DFT results

compound; space group; method; remark; result
ScInN2; P4/mmm; PET-OMAD-S (machine-learned potential); -; unit cell volume (4 atoms) 47.66 Å³
2H-CuGaO2; #194; r²SCAN; -; unit cell volume (Z = 2) 87.10 Å³
monoclinic InAl3N4; #8; SCAN; -; "unit cell volume 185.0 Å³; number of atoms in the cell 16; volume per atom 11.57 Å³"
vacancy-ordered double perovskite Cs2TeCl6; -; CHGNet 0.3.0 (machine-learned potential); -; unit cell volume (36 atoms) 1279 Å³
4H-Au; #194; r²SCAN; -; unit cell volume (4 atoms) 70.25 Å³
tetragonal BaClBr; #129; GGA-PBEsol; -; "unit cell volume 203.6 Å³; number of formula units Z 2"
trigonal InS2; #164; HSE; -; "unit cell volume 62.48 Å³; number of atoms in the cell 3"
monoclinic InGa3Al4N8; #6; GGA-PBEsol; -; "unit cell volume 182.1 Å³; number of formula units Z 1"
D019 V3Sn; #194; PET-OMat-S (machine-learned potential); -; "unit cell volume 125.4 Å³; number of formula units Z 2; volume per atom 15.68 Å³"
tetragonal BaSiN2; #122; GGA-PBEsol; -; "unit cell volume 227.8 Å³; number of atoms in the cell 16"
rhombohedral Pb7S5Se2; #166; r²SCAN; -; "unit cell volume (hexagonal axes) 1152 Å³; number of formula units Z 3"
orthorhombic Al2In2BiAsSb2; #42; LDA; -; "unit cell volume 962.6 Å³; number of formula units Z 4"
orthorhombic Co3RuPtNi3; #69; MACE-MPA-0 (machine-learned potential); -; unit cell volume (Z = 8) 771.7 Å³
orthorhombic Ti2CuAg; #51; optB86b-vdW; -; unit cell volume (Z = 2) 125.4 Å³
monoclinic Mn2CrHf2N5; #11; r2SCAN+rVV10; -; "unit cell volume (Z = 2) 217.0 Å³; volume per atom 10.85 Å³"
monoclinic Pt4InSb; #12; GGA-PBEsol; -; "unit cell volume 228.3 Å³; number of formula units Z 2; volume per atom 19.02 Å³"
cubic CdO; #225; GGA-PBE; -; "unit cell volume 109.2 Å³; number of atoms in the cell 8; volume per atom 13.65 Å³"
NiSbS; P213; r2SCAN+rVV10; -; "unit cell volume 206.2 Å³; number of atoms in the cell 12"
orthorhombic AlIn3AsSb3; #25; PET-OMAD-S (machine-learned potential); -; "unit cell volume 250.4 Å³; number of atoms in the cell 8"
cubic SnO; #225; CHGNet 0.3.0 (machine-learned potential); -; "unit cell volume 134.1 Å³; number of formula units Z 4"
rhombohedral TiNbN2; #166; r²SCAN; -; unit cell volume (hexagonal axes, Z = 3) 121.2 Å³
tetragonal Nb8Pb; #139; HSE; -; "unit cell volume 333.9 Å³; number of formula units Z 2"
tetragonal FeNiP; #129; r²SCAN; -; unit cell volume (6 atoms) 68.28 Å³
Ta4Fe5Zn; P4/mmm; r²SCAN; -; "unit cell volume 139.3 Å³; number of formula units Z 1; volume per atom 13.93 Å³"
tetragonal CaH2; #136; LDA; -; unit cell volume (6 atoms) 87.88 Å³
Co2S; Cmcm; r2SCAN+D3(BJ); -; unit cell volume (12 atoms) 162.2 Å³
NaTiAlTaO6; R3; SevenNet-0 (machine-learned potential); -; "unit cell volume (hexagonal axes) 355.2 Å³; number of formula units Z 3"
monoclinic PdGa2O5; #10; r²SCAN; -; unit cell volume (32 atoms) 350.7 Å³
orthorhombic Mo2IrRh; #65; HSE; -; "unit cell volume (Z = 2) 115.0 Å³; volume per atom 14.38 Å³"
Tm3YCo2Ga6; P63/mmc; GGA-PBE; -; unit cell volume (24 atoms) 455.0 Å³
orthorhombic InZrF5; #44; SevenNet-0 (machine-learned potential); doubtful; unit cell volume (Z = 2) 313.2 Å³
trigonal SrPb2Te3; #164; rVV10+SOC; -; unit cell volume (6 atoms) 220.3 Å³